First-principles data

Within DFT-r2SCAN, tetragonal Pd$_9$NbMg$_2$ in P4/mmm is found to have a states at the Fermi level per eV per atom of its element (Nb 4d) of 0.65 and a states at the Fermi level per eV per atom of its element (Pd 4d) of 0.61.
Within DFT-r2SCAN, KGdCuO3 in C2/m is found to have an electron mass (along b) of 1.0 m_e and an electron mass (at 4° from the normal to the bc plane) of 38 m_e.
Within r2SCAN+U shifted to the HSE06 gap, orthorhombic U$_2$O$_2$Cl$_5$ in Cmmm is found to have a theoretical onset above band gap of 0.01 eV, an onset of direct absorption at 10 per μm of 1.35 eV and a direct absorption at 589 nm of 0.00 per μm.
tetragonal Ga$_2$PdNb in P4/mmm was studied in DFT-r2SCAN, where its unscreened plasma energy of free electrons equals 5.20 eV, its least unscreened plasma energy over polarisations equals 5.14 eV, its lowest plasmon equals 17.68 eV, its sunlight absorbed by an opaque piece equals 42 %, its daylight through a 10 nm film equals 22 % and its width of hyperbolic range equals 0.00 eV.